Computed values

Task: estimate the r2SCAN+U result for monoclinic CuFeVO$_5$ (space group C2/c).
Answer: conventional cell volume (Z = 4) 375.7 Å³

Task: estimate the HSE06+D3 result for orthorhombic Cd$_2$AsI (space group Pbam).
Answer: conventional cell volume 486.2 Å³ and number of formula units Z 4

Task: estimate the rigid-ion Morse (force field) result for trigonal Cu$_2$ZnSnO$_4$ (space group P$\bar{3}$m1).
Answer: unit cell volume (8 atoms) 105.6 Å³

Q: What does MACE-MPA-0 (machine-learned potential) give for iron triantimonide skutterudite?
A: The conventional cell volume is 762.1 Å³ and the number of formula units Z is 8.